Calculated properties

Calculations on YZrCo4 (F-43m) with r²SCAN yield a volume of the unit cell (24 atoms) of 349.9 Å³. With r²SCAN, we obtain for Ti2OsO6 (Pmma) a volume of the unit cell (36 atoms) of 380.2 Å³. With HSE, we obtain for Cu6InGe (P4/mmm) a volume of the unit cell of 108.0 Å³, a number of formula units Z of 1 and a volume per atom of 13.50 Å³. Calculations on V4Rh4Zn3In (I4mm) with optPBE-vdW (remark: doubtful: it relaxed to a cell whose proportions differ from the given one's by over 8%) yield a volume of the unit cell of 362.7 Å³, a number of formula units Z of 2 and a volume per atom of 15.11 Å³. With GGA-PBE, we obtain for NbSiC2 (P63mc) a volume of the unit cell of 99.47 Å³ and a number of formula units Z of 2. Calculations on rock-salt europium telluride with GGA-PBE yield a volume of the unit cell (Z = 4) of 279.6 Å³. Calculations on Re4Si7 (Cm) with MS2 yield a volume of the unit cell of 597.5 Å³ and a number of formula units Z of 4. With r²SCANh, we obtain for zinc-blende calcium sulfide a volume of the unit cell of 248.2 Å³, a number of formula units Z of 4 and a volume per atom of 31.03 Å³. With r²SCAN, we obtain for Sr4Ir4Ga2SiGe (I4mm) a volume of the unit cell of 559.9 Å³ and a number of formula units Z of 2. With r²SCAN, we obtain for ScNiSi (Pnma) a volume of the unit cell of 176.6 Å³ and a number of atoms in the cell of 12. Calculations on Ga2Au2Sn (P3m1) with GGA-PBEsol yield a volume of the unit cell of 104.7 Å³ and a number of formula units Z of 1. With LDA, we obtain for WSiGe (Cmmm) a volume of the unit cell (Z = 4) of 166.5 Å³.